Compound  Symmetry  Case  Functional  Remark  Result
ordered W0.5Mo0.5Te0.5SeS0.5  No. 156  -  r2SCAN+rVV10  -  average QTAIM charge of W 0.91 e; average QTAIM charge of Mo 1.21 e; average QTAIM charge of Te -0.31 e; average QTAIM charge of Se -0.56 e; average QTAIM charge of S -0.69 e
Cl6 Cs2 K1 Np1  No. 166  -  r2SCAN+rVV10  -  E_above_hull 38 meV/atom; cohesive energy (E_coh) 3.93 eV atom⁻¹; density 3.50 g/cc; formation energy with SOC -2.380 eV atom⁻¹
Cu3 H1 Si1  No. 221  -  PBEsol  -  density 7.29 g/cc; energy above the convex hull of competing phases 187 meV/atom; DOS(EF) 0.23 per eV per atom
At3 Ga2  No. 141  -1.5% biaxial strain in the (110) plane  PET-MAD-S 1.6 (machine-learned potential)  -  lowest optical-branch frequency at the BZ center (negative for an imaginary mode) -37.36 cm⁻¹
Ga1 N5 O14  No. 5  (10-1) face  r2SCAN+rVV10  may be polar  surface energy 0.5 J/m²
Tl3Sc3NpSe8  R-3m  -  r2SCAN+rVV10  -  ab-plane hole mass 0.61 m₀; hole effective mass along the c axis 0.17 m₀
O6 Tl2 W1  No. 150  -  HSE06  -  theoretical energy gap 2.3 eV
O4 Pt1 Si1  No. 10  -  PBEsol  -  polycrystalline shear wave velocity 3.789 km s⁻¹; θD from elastic constants 598.8 K
Ge7 Os3  No. 229  (110) face  r²SCAN  -  surface energy 1.3 J/m²
cristobalite-like GeSe2  No. 122  As dopant on a Ge site  DD-RSH-CAM  -  donor level (+1/0) above Ev 1.55 eV; donor level (+1/0) below Ec 1.45 eV; acceptor level (0/−1) above Ev 1.62 eV; acceptor level (0/−1) below Ec 1.37 eV
Au1 Ge1 S3 Y1  No. 63  -  r2SCAN shifted to the HSE06 gap  -  zero-frequency electronic refractive index 3.12; electronic dielectric constant 9.75; refractive index at 589 nm 3.88; long-wavelength refractive-index anisotropy 0.265; 589 nm birefringence 0.443; photon energy hν at the 1 per micron onset of direct absorption 2.05 eV
SmAuAs2  Pnma  interstitial H  r²SCAN  4f moments left out  single-atom hydrogen binding energy in the host -0.67 eV; partial atomic volume of a single added H atom 11.6 Å³; H-induced change in net cell magnetic moment (one atom added) 0.00 μB
ordered Mg0.75Zn0.25Se  No. 215  -  r2SCAN+rVV10 and r2SCAN  -  αe 0.632; conduction-band polaron binding energy 24 meV; m*_pol (electron) 0.22 m₀; hole Fröhlich coupling constant 1.55; polaron binding energy for holes 61 meV; polaron-renormalised hole mass 1.6 m₀
Fe2 Ni2 W1  No. 12  -  r²SCAN  -  unscreened Drude plasma energy 3.19 eV; lowest bare plasma energy over all polarisations 2.72 eV; position of the lowest plasmon resonance 14.95 eV; solar absorptivity of the opaque material 38 %; T_vis of a 10 nm film 15 %; hyperbolic bandwidth 0.00 eV
Er2 O2 Se1  No. 164  at 300 K  r²SCAN  -  phonon frequency below which 50% of the heat is carried for a grain size of 100 nm 97 cm⁻¹; phonon frequency below which 90% of the heat is carried for a grain size of 100 nm 156 cm⁻¹
Ba2 Hf1 O3 Ru1 Si1  No. 129  (001) face  r²SCAN  -  surface energy 0.4 J/m²